Q: What does r2SCAN give for rutile-type iridium dioxide?
A: The magnetic moment per atom is 0.0 μB per atom.